DFT results

MACE-MPA-0 (machine-learned potential) predicts that calcium magnesium gold silicide (CaMgAu2Si) (I-4m2, No. 119) has a volume of 21 Å³ per atom.

mBEEF predicts that half-Heusler TiPtGe (F-43m) (-1.5% biaxial strain in the (110) plane) has a volume of 17 Å³ per atom.

r2SCAN gives intermetallic Tb6Ni2Ga (Immm, No. 71) a volume of 25 Å³ per atom.

r2SCAN predicts that intermetallic Pd3Sn2 (Ibam, No. 72) has a volume of 19 Å³ per atom.

PBEsol gives Ir2AgZn5 (I4/mmm) a volume of 14 Å³ per atom.

r2SCAN predicts that Zr5CBi3 (P63/mcm) has a volume of 21 Å³ per atom.

MACE-MPA-0 (machine-learned potential) gives ytterbium silver phosphide (YbAg2P2) (P-3m1, No. 164) a volume of 20 Å³ per atom.

r2SCAN gives potassium tantalum tungsten oxide (KTaWO6) (Ima2, No. 46) a volume of 16 Å³ per atom.